DFT results

Calculations on NaNp2F8 (space group C2/m) with r²SCAN+U yield an energy above hull of 18 meV/atom, a states at Fermi level of 0.79 per eV per atom, an unenhanced Sommerfeld coefficient of 20.5 mJ/(mol K²), a density of 7.72 g/cm³ and a states at Fermi level with spin-orbit coupling of 0.73 per eV per atom.
With DFT (r2SCAN), we obtain for Mg$_7$InGa$_5$ (space group Imm2, #44) an energy above hull of 106 meV/atom, a cohesive energy of 2.26 eV/atom, a states at Fermi level of 0.36 per eV per atom, an unenhanced Sommerfeld coefficient of 11.2 mJ/(mol K²) and a density of 3.96 g/cm³.
With DFT (r2SCAN), we obtain for HfPd$_5$Au$_6$ (space group Immm, #71) an energy above hull of 57 meV/atom, a cohesive energy of 4.27 eV/atom, a states at Fermi level of 0.38 per eV per atom, an unenhanced Sommerfeld coefficient of 10.8 mJ/(mol K²), a density of 15.87 g/cm³ and a formation energy with spin-orbit coupling of -0.329 eV/atom.
With r²SCAN+rVV10, we obtain for SrAm$_2$Se$_4$ (space group I$\bar{4}$2d, #122) an energy above hull of 41 meV/atom, a cohesive energy of 4.55 eV/atom, a states at Fermi level of 0.71 per eV per atom, an unenhanced Sommerfeld coefficient of 11.76 mJ/(mol K²), a density of 8.29 g/cm³ and a formation energy with spin-orbit coupling of -2.003 eV/atom.
Calculations on LaPdIn$_4$Ga$_2$ (space group P4/mmm, #123) with DFT (r2SCAN) yield an energy above hull of 0.0 meV/atom, a cohesive energy of 3.45 eV/atom, a states at Fermi level of 0.29 per eV per atom, an unenhanced Sommerfeld coefficient of 5.52 mJ/(mol K²) and a density of 7.69 g/cm³.
With DFT (r2SCAN), we obtain for La2Pd3Zn4Al (space group P-4m2) an energy above hull of 58 meV/atom, a cohesive energy of 3.59 eV/atom, a states at Fermi level of 0.52 per eV per atom, an unenhanced Sommerfeld coefficient of 12.2 mJ/(mol K²) and a density of 7.57 g/cm³.
With DFT (r2SCAN), we obtain for Zr2Ti3In3 (space group Immm) an energy above hull of 52 meV/atom, a cohesive energy of 4.34 eV/atom, a states at Fermi level of 0.58 per eV per atom, an unenhanced Sommerfeld coefficient of 10.88 mJ/(mol K²) and a density of 6.83 g/cm³.
Calculations on Ca$_2$PdCuP$_2$ (space group P$\bar{6}$m2, #187) with DFT (r2SCAN) yield an energy above hull of 2 meV/atom, a cohesive energy of 4.22 eV/atom, a states at Fermi level of 0.18 per eV per atom, an unenhanced Sommerfeld coefficient of 2.58 mJ/(mol K²) and a density of 4.50 g/cm³.
Calculations on GaAl$_{11}$ (space group P6/mmm, #191) with DFT (r2SCAN) yield an energy above hull of 117 meV/atom, a cohesive energy of 3.41 eV/atom, a states at Fermi level of 0.39 per eV per atom, an unenhanced Sommerfeld coefficient of 11.0 mJ/(mol K²) and a density of 3.06 g/cm³.
With DFT (r2SCAN), we obtain for NiIrPt (space group P4/nmm, #129) an energy above hull of 59 meV/atom, a cohesive energy of 5.85 eV/atom, a states at Fermi level of 1.04 per eV per atom, an unenhanced Sommerfeld coefficient of 7.35 mJ/(mol K²), a density of 18.36 g/cm³ and a formation energy with spin-orbit coupling of -0.031 eV/atom.
Calculations on Y$_2$NbRh$_5$Ga$_2$ (space group P4/mbm, #127) with DFT (r2SCAN) yield an energy above hull of 22 meV/atom, a cohesive energy of 5.55 eV/atom, a states at Fermi level of 0.37 per eV per atom, an unenhanced Sommerfeld coefficient of 8.8 mJ/(mol K²) and a density of 9.10 g/cm³.
Calculations on RhPdZnGa (space group F$\bar{4}$3m, #216) with DFT (r2SCAN) yield an energy above hull of 43 meV/atom, a cohesive energy of 4.09 eV/atom, a states at Fermi level of 0.46 per eV per atom, an unenhanced Sommerfeld coefficient of 4.32 mJ/(mol K²) and a density of 10.43 g/cm³.